Within DFT (r2SCAN), monoclinic CaMg5S6 (space group No. 12) is found to have a highest phonon frequency of 406 cm-1, a highest longitudinal phonon frequency at gamma of 406 cm-1, a mean phonon frequency of 221 cm-1, a Debye temperature of the mean phonon frequency of 423 K, a widest phonon gap of 0 cm-1 and a zero point energy of 41.0 meV/atom.
Within r2SCAN+rVV10, Au2Se (space group P4/nmm) (remark: may be too low, without LO-TO splitting) is found to have a highest phonon frequency of 234 cm-1.
Within r2SCAN+rVV10, rhombohedral MoTeSe (space group No. 160) is found to have a highest phonon frequency of 325 cm-1, a highest longitudinal phonon frequency at gamma of 325 cm-1, a mean phonon frequency of 179 cm-1, a Debye temperature of the mean phonon frequency of 344 K, a widest phonon gap of 45 cm-1 and a zero point energy of 33.4 meV/atom.
Within DFT (r2SCAN), Y2ScN3 (space group P-3m1) is found to have a highest phonon frequency of 604 cm-1, a mean phonon frequency of 317 cm-1, a Debye temperature of the mean phonon frequency of 608 K, a widest phonon gap of 0 cm-1, a zero point energy of 59.0 meV/atom and an isochoric specific heat at 298 K of 0.458 J/(g K).
triclinic Mn(PO4)F (space group No. 2) was studied in r2SCAN+U, where its highest phonon frequency equals 1152 cm-1, its mean phonon frequency equals 487 cm-1, its Debye temperature of the mean phonon frequency equals 933 K, its widest phonon gap equals 284 cm-1, its zero point energy equals 90.5 meV/atom and its isochoric specific heat at 298 K equals 0.677 J/(g K).
tetragonal BaCo2Ge2 (space group No. 139) was studied in DFT (r2SCAN), where its highest phonon frequency equals 277 cm-1, its mean phonon frequency equals 161 cm-1, its Debye temperature of the mean phonon frequency equals 310 K, its widest phonon gap equals 0 cm-1, its zero point energy equals 30.0 meV/atom and its isochoric specific heat at 298 K equals 0.293 J/(g K).
cubic Cu6InO8 (space group No. 225) was studied in DFT (r2SCAN) (remark: may be too low, without LO-TO splitting), where its highest phonon frequency equals 591 cm-1.
trigonal Ba3Bi2MgO9 (space group No. 164) was studied in DFT (r2SCAN) (remark: has imaginary modes; may be too low, without LO-TO splitting), where its highest phonon frequency equals 678 cm-1.
hexagonal LaPdSb (space group No. 194) was studied in r2SCAN+rVV10 (remark: has imaginary modes; may be too low, without LO-TO splitting), where its highest phonon frequency equals 201 cm-1.
Within r2SCAN+rVV10, tetragonal HgCd3Te4 (space group No. 115) is found to have a highest phonon frequency of 163 cm-1, a highest longitudinal phonon frequency at gamma of 163 cm-1, a mean phonon frequency of 97 cm-1, a Debye temperature of the mean phonon frequency of 186 K, a widest phonon gap of 0 cm-1 and a zero point energy of 18.0 meV/atom.
Within DFT (r2SCAN), cubic Sc3GaO (space group No. 221) is found to have a highest phonon frequency of 518 cm-1, a mean phonon frequency of 241 cm-1, a Debye temperature of the mean phonon frequency of 461 K, a widest phonon gap of 86 cm-1, a zero point energy of 44.7 meV/atom and an isochoric specific heat at 298 K of 0.496 J/(g K).